DFT results

Compound  Space group  Theory  Result
LaGeTaO6  P312, #149  DFT (r2SCAN)  conventional cell volume 119.2 Å³; number of atoms in the cell 9
BaPd3Hf4O12 (barium palladium hafnium oxide)  Im-3, #204  r²SCAN+rVV10  conventional cell volume (40 atoms) 488.4 Å³; volume per atom 12.21 Å³